First-principles data

Task: estimate the r²SCAN result for Ti8NiRh3 (P4/mmm, tetragonal).
Answer: formation enthalpy -0.6 eV/atom

Task: estimate the r²SCAN result for Y4N2S3 (C2/c, monoclinic).
Answer: nearest-neighbour Y–N distance 2.20 Å and nearest-neighbour Y–S distance 2.76 Å

Task: estimate the CHGNet 0.3.0 (machine-learned potential) result for Mg4HgPbSe4Te2 (Cm, monoclinic) (-3% biaxial strain in the (010) plane).
Answer: strain energy 3.268 meV/atom and average in-plane stress (tensile positive) -0.515 GPa

Q: What does r²SCAN give for rock-salt CdS (Fm-3m)?
A: The conduction-band effective mass is 0.23 m₀.
When CdS (P63mc) is measured, the electron mass is 0.2 m_e (0 K).

Q: What does HISS give for a (001)-oriented surface of Au4Cu4Ge (I4/mmm, tetragonal) (7.5 Å film)?
A: The theoretical band gap is 0.0 eV.

Q: What does r²SCAN give for ScZr2C3 (P-3m1, trigonal)?
A: The bulk elastic modulus is 202 GPa.

Task: estimate the r²SCAN result for La3YSc4O12 (Pm, monoclinic).
Answer: 11 component of the elastic stiffness tensor in Voigt notation 293 GPa, 12 component of the elastic stiffness tensor in Voigt notation 115 GPa, 13 component of the elastic stiffness tensor in Voigt notation 125 GPa, 22 component of the elastic stiffness tensor in Voigt notation 261 GPa, 23 component of the elastic stiffness tensor in Voigt notation 110 GPa and 33 component of the elastic stiffness tensor in Voigt notation 277 GPa

Task: estimate the r²SCAN+rVV10 result for Fm-3m BaTe(100) on Fm-3m CaO(100).
Answer: W_sep 0.49 J/m², minimum interfacial distance 2.94 Å and interfacial dipole 0.87 eV

Q: What does SevenNet-0 (machine-learned potential) give for Ti2CoCuAl4 (R-3m, rhombohedral)?
A: The volume is 14 A^3/atom.

Task: estimate the r²SCAN result for the (20-21) surface of NbMoNi6 (P-6m2) (no spin).
Answer: surface formation energy 2.5 J/m²

Task: estimate the r²SCAN result for CdSnAs2 (Ama2, orthorhombic) (+0.75% biaxial strain in the (001) plane).
Answer: maximum first-shell bond length around tin 2.731 Å and εzz (z normal to the (001) plane) -0.904 %

Task: estimate the r²SCAN result for Y4AuC2Sb (P-6m2, hexagonal).
Answer: ε2 at 0.5 eV excluding the intraband (Drude) term 49, ε2 at 0.75 eV excluding the intraband (Drude) term 13, ε2 at 1 eV excluding the intraband (Drude) term 9.3, ε2 at 1.25 eV excluding the intraband (Drude) term 11, ε2 at 1.5 eV excluding the intraband (Drude) term 13 and ε2 at 2 eV excluding the intraband (Drude) term 15